First-principles data

K<sub>2</sub>Ba<sub>2</sub>NpO<sub>6</sub> (C2/m)
functional: r2SCAN+U
average Bader volume of K: 21.8 Å3
average Bader volume of Ba: 25.8 Å3
average Bader volume of Np: 14.3 Å3
average Bader volume of O: 18.1 Å3

itsiite (Ba<sub>2</sub>CaSi<sub>4</sub>B<sub>2</sub>O<sub>14</sub>)
functional: r2SCAN
remark: without LO-TO splitting
maximum zone-center phonon frequency (no LO-TO splitting): 1130 1/cm

alpha-lead(II) oxide (P4/nmm), carbon incorporated on the oxygen sublattice (C<sub>O</sub>)
functional: DD-RSH-CAM
remark: further charges may be stable
ZPL energy for hole capture by the +2 charge state: 1.19 eV
structural relaxation energy after a defect of charge +2 captures a hole: 0.51 eV
avg. phonon energy (h⁺ capture at q = +2): 99 meV
classical nonradiative hole-trapping barrier (defect charge +2 before capture): 0.22 eV
E<sub>em</sub> (radiative h⁺ capture, initial charge +2): 0.68 eV
free-to-bound emission linewidth at room temperature (hole capture in charge state +2): 0.54 eV

BaAl<sub>2</sub>(P<sub>2</sub>O<sub>7</sub>)<sub>2</sub> (P-1), barium vacancy (V<sub>Ba</sub>), at the allowed chemical potentials that minimize its formation energy
functional: r2SCAN with HSE06 band edges
charge-state +2 formation energy (E<sub>F</sub> at the VB maximum): 4.10 eV
charge-state 0 formation energy (E<sub>F</sub> at the VB maximum): 3.79 eV
charge-state -1 formation energy (E<sub>F</sub> at the VB maximum): 4.05 eV
charge-state -2 formation energy (E<sub>F</sub> at the VB maximum): 6.38 eV

Mg2ZnWO6 (R3)
functional: HSE06
formation energy: -2.30 eV per atom

ZrTaP (Pnma)
functional: r2SCAN
σ<sub>abs</sub>/V for a small spherical nanoparticle in water at λ = 400–700 nm: 13 μm²/μm³
σ<sub>abs</sub>/V for a small spherical nanoparticle in water at λ = 700–1350 nm: 4.6 μm²/μm³

MnFe<sub>3</sub>Ni<sub>2</sub>Ge<sub>2</sub> (Fmmm)
functional: PBEsol+DMFT
maximum PM-phase persistent d-shell moment: 2.937 Bohr magnetons
maximum short-time (τ = 0) d-shell moment: 3.232 Bohr magnetons

MgZrNi2Bi2 (I-42d)
functional: r2SCAN
remark: signs depend on the cell's orientation
piezoelectric strain coefficient d<sub>14</sub>: 0.4 pC/N
piezoelectric strain coefficient d<sub>36</sub>: 2.0 pC/N

W<sub>5</sub>NbAl<sub>2</sub> (P-4m2)
functional: PBEsol
average volume per atom: 15.4 Å3/atom

cobalt digermanide (Fm-3m)
functional: r2SCAN
formation energy: -0.01 eV per atom

Rh<sub>2</sub>PdGe<sub>2</sub> (P4/mbm)
functional: r2SCAN
reflectivity at 450 nm: 39 %
reflectivity at 550 nm: 42 %
reflectivity at 633 nm: 49 %
reflectivity at 650 nm: 52 %

alpha-zinc diphosphide (P4<sub>3</sub>2<sub>1</sub>2)
functional: r2SCAN
298 K rms displacement ⟨u_c²⟩^(1/2) of zinc atoms: 0.089 Å
root-mean-square displacement of zinc perpendicular to the c axis at 298 K: 0.092 Å
298 K rms displacement ⟨u_c²⟩^(1/2) of phosphorus atoms: 0.081 Å
root-mean-square displacement of phosphorus perpendicular to the c axis at 298 K: 0.079 Å

Ca<sub>2</sub>NiMnO<sub>6</sub> (P312)
functional: r2SCAN+U
average self-force constant of Ca: 126 N/m
average self-force constant of Ni: 577 N/m
average self-force constant of Mn: 497 N/m
average self-force constant of O: 215 N/m

2H-MoS2 (P63/mmc), interstitial H
functional: HSE06
(+/0) defect level above the top of the valence band: 1.01 eV
(+/0) defect level below the bottom of the conduction band: 0.45 eV

magnesium selenate (Pmn2<sub>1</sub>)
functional: PET-OMat-S (machine-learned potential)
remark: without LO-TO splitting
maximum zone-center phonon frequency (no LO-TO splitting): 890 1/cm

monoclinic La₃AuTe₂ (C2/m)
functional: r2SCAN+rVV10
stiffness coefficient c<sub>11</sub>: 83.3 GPa
stiffness coefficient c<sub>12</sub>: 45.0 GPa
stiffness coefficient c<sub>13</sub>: 48.1 GPa
stiffness coefficient c<sub>22</sub>: 79.9 GPa
stiffness coefficient c<sub>23</sub>: 47.2 GPa
stiffness coefficient c<sub>33</sub>: 81.4 GPa

Be<sub>4</sub>CdTe<sub>5</sub> (I-4m2), uniaxial [001] strain of +1.6%, laterally clamped
functional: HISS
remark: doubtful: the k-points may have missed a band edge, or a crossing of bands
computed energy gap: 2.79 eV

Fe2P-type Pt<sub>2</sub>Ge (P-62m), compare: structure
functional: RPBE
RPBE band gap: 0.00 eV

YAgSb<sub>2</sub> (P4/nmm)
functional: r2SCAN
stiffness coefficient c<sub>11</sub>: 121 GPa
stiffness coefficient c<sub>12</sub>: 65.1 GPa
stiffness coefficient c<sub>13</sub>: 49.7 GPa
stiffness coefficient c<sub>33</sub>: 82.3 GPa
stiffness coefficient c<sub>44</sub>: 32.6 GPa
stiffness coefficient c<sub>66</sub>: 49.6 GPa

hexagonal barium titanium sulfide (P6<sub>3</sub>/mmc), electrons in the conduction band
functional: HSE06+SOC
Seebeck coefficient at 900 K and a carrier concentration of 1e+18 cm⁻³: -32 μV/K
Seebeck coefficient at 900 K and a carrier concentration of 1e+19 cm⁻³: -78 μV/K
Seebeck coefficient at 900 K and a carrier concentration of 1e+20 cm⁻³: -155 μV/K

CrMnCoGa (F-43m)
functional: r2SCAN
incompressibility: 124 GPa

(0001) Ti<sub>2</sub>In<sub>2</sub>N surface (R-3m)
functional: r2SCAN
WF: 3.97 eV

SrCoRhO<sub>6</sub> (P1)
functional: r2SCAN+U shifted to the HSE06 gap
long-wavelength refractive index: 2.86
electronic dielectric constant: 8.15
n at 589 nm: 3.38
static electronic birefringence: 0.575
double refraction for 589 nm light: 0.984
direct absorption edge (α = 1 μm⁻¹): 1.55 eV

NaLiCeBr<sub>6</sub> (P-31c)
functional: r2SCAN+rVV10 shifted to the HSE06 gap
long-wavelength refractive index: 1.95
electronic dielectric constant: 3.81
n at 589 nm: 2.10
static electronic birefringence: 0.028
double refraction for 589 nm light: 0.039
direct absorption edge (α = 1 μm⁻¹): 2.72 eV